| Crystal | Symmetry | Functional | Result |
|---|---|---|---|
| trigonal Ca3Ti3Ni4Si4 | P-3m1 | PBE | volumetric mass density 3.64 g/cc; energy above the lowest-energy combination of other phases 127 meV atom⁻¹; cohesive energy 4.75 eV/atom; electronic DOS g(E_F) 0.52 per eV per atom |
| monoclinic La4URu2 | C2/c | r²SCAN | volumetric mass density 8.19 g/cc; cohesive energy 5.12 eV/atom; electronic DOS g(E_F) 0.825 per eV per atom |